Simulation summary

* In1 La1 O3 (space group P2₁/m, no. 11): DFT (r2SCAN) phonon entropy at 50 K 10.0 J/(mol K), phonon entropy at 100 K 34.0 J/(mol K), phonon entropy at 200 K 82.5 J/(mol K), phonon entropy at 298 K 120.5 J/(mol K), phonon entropy at 600 K 199.5 J/(mol K), phonon entropy at 1000 K 261.0 J/(mol K)